First-principles data

Task: estimate the r²SCAN result for MnPtCuZn (F-43m, no. 216).
Answer: intraband plasma frequency 4.66 eV, rms Fermi velocity ⟨v_F²⟩^(1/2) 6.36 ×10⁵ m/s and interconnect figure of merit ρλ 15.2 ×10⁻¹⁶ Ω m²

Task: estimate the r²SCAN result for V4AuC2S (P-6m2, no. 187).
Answer: intraband plasma frequency 3.36 eV, rms Fermi velocity ⟨v_F²⟩^(1/2) 2.61 ×10⁵ m/s, interconnect figure of merit ρλ 13.0 ×10⁻¹⁶ Ω m², plasma frequency along the direction where it is lowest 2.66 eV, maximum Drude plasma frequency 3.66 eV and ρ × λ (best axis) 10.9 ×10⁻¹⁶ Ω m²

Q: What does r²SCAN give for ScZr2GaC (P4/mmm, no. 123)?
A: The intraband plasma frequency is 3.73 eV, the rms Fermi velocity ⟨v_F²⟩^(1/2) is 4.73 ×10⁵ m/s, the interconnect figure of merit ρλ is 16.8 ×10⁻¹⁶ Ω m², the plasma frequency along the direction where it is lowest is 3.64 eV, the maximum Drude plasma frequency is 3.91 eV and the ρ × λ (best axis) is 15.2 ×10⁻¹⁶ Ω m².

Q: What does r²SCAN give for BaPd2Zn3 (Cmcm, no. 63)?
A: The intraband plasma frequency is 3.48 eV, the rms Fermi velocity ⟨v_F²⟩^(1/2) is 4.30 ×10⁵ m/s, the interconnect figure of merit ρλ is 19.5 ×10⁻¹⁶ Ω m², the plasma frequency along the direction where it is lowest is 2.97 eV, the maximum Drude plasma frequency is 3.74 eV and the ρ × λ (best axis) is 17.3 ×10⁻¹⁶ Ω m².

Task: estimate the r²SCAN result for Y2Cu2Ga3 (Cmcm).
Answer: intraband plasma frequency 3.36 eV, rms Fermi velocity ⟨v_F²⟩^(1/2) 3.84 ×10⁵ m/s, interconnect figure of merit ρλ 18.4 ×10⁻¹⁶ Ω m², plasma frequency along the direction where it is lowest 3.12 eV, maximum Drude plasma frequency 3.73 eV and ρ × λ (best axis) 15.5 ×10⁻¹⁶ Ω m²

Task: estimate the r²SCAN result for YPdSn2 (P4/nmm, no. 129).
Answer: intraband plasma frequency 4.87 eV, rms Fermi velocity ⟨v_F²⟩^(1/2) 8.57 ×10⁵ m/s, interconnect figure of merit ρλ 18.7 ×10⁻¹⁶ Ω m², plasma frequency along the direction where it is lowest 1.11 eV, maximum Drude plasma frequency 5.92 eV and ρ × λ (best axis) 12.8 ×10⁻¹⁶ Ω m²

Task: estimate the r2SCAN+rVV10 result for Ta4WSe10 (Cm, no. 8).
Answer: intraband plasma frequency 1.22 eV, rms Fermi velocity ⟨v_F²⟩^(1/2) 2.66 ×10⁵ m/s, interconnect figure of merit ρλ 97.8 ×10⁻¹⁶ Ω m², plasma frequency along the direction where it is lowest 1.08 eV, maximum Drude plasma frequency 1.38 eV and ρ × λ (best axis) 84.8 ×10⁻¹⁶ Ω m²

Q: What does r2SCAN+rVV10 give for Ac2Rh2I (P-6m2)?
A: The intraband plasma frequency is 2.03 eV, the rms Fermi velocity ⟨v_F²⟩^(1/2) is 2.76 ×10⁵ m/s, the interconnect figure of merit ρλ is 36.4 ×10⁻¹⁶ Ω m², the plasma frequency along the direction where it is lowest is 0.56 eV, the maximum Drude plasma frequency is 2.46 eV and the ρ × λ (best axis) is 25.1 ×10⁻¹⁶ Ω m².

Q: What does r2SCAN+U+rVV10 give for FeBr2F2 (Cmmm, no. 65)?
A: The intraband plasma frequency is 3.96 eV, the rms Fermi velocity ⟨v_F²⟩^(1/2) is 10.3 ×10⁵ m/s, the interconnect figure of merit ρλ is 32.9 ×10⁻¹⁶ Ω m², the plasma frequency along the direction where it is lowest is 0.09 eV, the maximum Drude plasma frequency is 6.86 eV and the ρ × λ (best axis) is 11.0 ×10⁻¹⁶ Ω m².

Task: estimate the r²SCAN result for Sr3PdGa3 (C2/m, no. 12).
Answer: intraband plasma frequency 2.51 eV, rms Fermi velocity ⟨v_F²⟩^(1/2) 2.87 ×10⁵ m/s, interconnect figure of merit ρλ 24.8 ×10⁻¹⁶ Ω m², plasma frequency along the direction where it is lowest 1.47 eV, maximum Drude plasma frequency 3.45 eV and ρ × λ (best axis) 14.3 ×10⁻¹⁶ Ω m²

Q: What does r²SCAN give for Rb3CaAs2O6 (P-3m1)?
A: The intraband plasma frequency is 0.81 eV, the rms Fermi velocity ⟨v_F²⟩^(1/2) is 1.08 ×10⁵ m/s, the interconnect figure of merit ρλ is 87.3 ×10⁻¹⁶ Ω m², the plasma frequency along the direction where it is lowest is 0.79 eV, the maximum Drude plasma frequency is 0.86 eV and the ρ × λ (best axis) is 81.8 ×10⁻¹⁶ Ω m².

Q: What does r²SCAN give for ZrRh2Pt8 (C2/m, no. 12)?
A: The intraband plasma frequency is 3.64 eV, the rms Fermi velocity ⟨v_F²⟩^(1/2) is 2.78 ×10⁵ m/s, the interconnect figure of merit ρλ is 11.9 ×10⁻¹⁶ Ω m², the plasma frequency along the direction where it is lowest is 3.26 eV, the maximum Drude plasma frequency is 4.05 eV and the ρ × λ (best axis) is 9.65 ×10⁻¹⁶ Ω m².

Task: estimate the r²SCAN result for Y6Rh5Pt (Cmmm, no. 65).
Answer: intraband plasma frequency 4.31 eV, rms Fermi velocity ⟨v_F²⟩^(1/2) 5.62 ×10⁵ m/s, interconnect figure of merit ρλ 17.2 ×10⁻¹⁶ Ω m², plasma frequency along the direction where it is lowest 3.70 eV, maximum Drude plasma frequency 4.65 eV and ρ × λ (best axis) 15.7 ×10⁻¹⁶ Ω m²

Task: estimate the r²SCAN result for YPdSb (P63mc, no. 186).
Answer: intraband plasma frequency 1.11 eV, rms Fermi velocity ⟨v_F²⟩^(1/2) 3.53 ×10⁵ m/s, interconnect figure of merit ρλ 193 ×10⁻¹⁶ Ω m², plasma frequency along the direction where it is lowest 0.86 eV, maximum Drude plasma frequency 1.22 eV and ρ × λ (best axis) 186 ×10⁻¹⁶ Ω m²

Q: What does r²SCAN give for FeNi4Cu2 (C2/m, no. 12)?
A: The intraband plasma frequency is 5.76 eV, the rms Fermi velocity ⟨v_F²⟩^(1/2) is 4.03 ×10⁵ m/s, the interconnect figure of merit ρλ is 8.54 ×10⁻¹⁶ Ω m², the plasma frequency along the direction where it is lowest is 5.61 eV, the maximum Drude plasma frequency is 5.95 eV and the ρ × λ (best axis) is 7.61 ×10⁻¹⁶ Ω m².

Q: What does r²SCAN give for V3Cr7 (C2/m)?
A: The intraband plasma frequency is 4.23 eV, the rms Fermi velocity ⟨v_F²⟩^(1/2) is 3.64 ×10⁵ m/s, the interconnect figure of merit ρλ is 12.2 ×10⁻¹⁶ Ω m², the plasma frequency along the direction where it is lowest is 3.95 eV, the maximum Drude plasma frequency is 4.44 eV and the ρ × λ (best axis) is 11.1 ×10⁻¹⁶ Ω m².

Q: What does r²SCAN give for Ti2Ni9Pd (P4/mmm)?
A: The intraband plasma frequency is 3.34 eV, the rms Fermi velocity ⟨v_F²⟩^(1/2) is 2.38 ×10⁵ m/s, the interconnect figure of merit ρλ is 13.6 ×10⁻¹⁶ Ω m², the plasma frequency along the direction where it is lowest is 1.94 eV, the maximum Drude plasma frequency is 3.86 eV and the ρ × λ (best axis) is 10.4 ×10⁻¹⁶ Ω m².

Task: estimate the r²SCAN result for SmZn (Pm-3m, no. 221).
Answer: intraband plasma frequency 4.11 eV, rms Fermi velocity ⟨v_F²⟩^(1/2) 3.71 ×10⁵ m/s, interconnect figure of merit ρλ 12.8 ×10⁻¹⁶ Ω m² and spin polarization P of the electric current -6 %

Q: What does r²SCAN give for La2Mg3Cu2Al (Cm, no. 8)?
A: The intraband plasma frequency is 3.06 eV, the rms Fermi velocity ⟨v_F²⟩^(1/2) is 3.49 ×10⁵ m/s, the interconnect figure of merit ρλ is 19.8 ×10⁻¹⁶ Ω m², the plasma frequency along the direction where it is lowest is 2.70 eV, the maximum Drude plasma frequency is 3.53 eV and the ρ × λ (best axis) is 15.4 ×10⁻¹⁶ Ω m².

Q: What does r²SCAN give for Ti3Nb2Mo (P21/m, no. 11)?
A: The intraband plasma frequency is 3.53 eV, the rms Fermi velocity ⟨v_F²⟩^(1/2) is 2.83 ×10⁵ m/s, the interconnect figure of merit ρλ is 12.4 ×10⁻¹⁶ Ω m², the plasma frequency along the direction where it is lowest is 3.13 eV, the maximum Drude plasma frequency is 4.14 eV and the ρ × λ (best axis) is 9.45 ×10⁻¹⁶ Ω m².

Q: What does r2SCAN+rVV10 give for La6Bi3TeSe2 (C2/m)?
A: The intraband plasma frequency is 2.95 eV, the rms Fermi velocity ⟨v_F²⟩^(1/2) is 4.89 ×10⁵ m/s, the interconnect figure of merit ρλ is 29.0 ×10⁻¹⁶ Ω m², the plasma frequency along the direction where it is lowest is 2.78 eV, the maximum Drude plasma frequency is 3.19 eV and the ρ × λ (best axis) is 25.1 ×10⁻¹⁶ Ω m².

Task: estimate the r²SCAN result for LaWON2 (P21/c, no. 14).
Answer: intraband plasma frequency 3.87 eV, rms Fermi velocity ⟨v_F²⟩^(1/2) 7.56 ×10⁵ m/s, interconnect figure of merit ρλ 25.0 ×10⁻¹⁶ Ω m², plasma frequency along the direction where it is lowest 3.04 eV, maximum Drude plasma frequency 5.07 eV and ρ × λ (best axis) 14.7 ×10⁻¹⁶ Ω m²

Task: estimate the r²SCAN result for ScHfZr2P4 (P2/m, no. 10).
Answer: intraband plasma frequency 5.28 eV, rms Fermi velocity ⟨v_F²⟩^(1/2) 7.07 ×10⁵ m/s, interconnect figure of merit ρλ 13.2 ×10⁻¹⁶ Ω m², plasma frequency along the direction where it is lowest 5.09 eV, maximum Drude plasma frequency 5.42 eV and ρ × λ (best axis) 12.7 ×10⁻¹⁶ Ω m²

Q: What does r²SCAN give for Sc2MgPd2Zn2 (C2/m, no. 12)?
A: The intraband plasma frequency is 4.25 eV, the rms Fermi velocity ⟨v_F²⟩^(1/2) is 4.70 ×10⁵ m/s, the interconnect figure of merit ρλ is 13.7 ×10⁻¹⁶ Ω m², the plasma frequency along the direction where it is lowest is 3.58 eV, the maximum Drude plasma frequency is 4.79 eV and the ρ × λ (best axis) is 11.2 ×10⁻¹⁶ Ω m².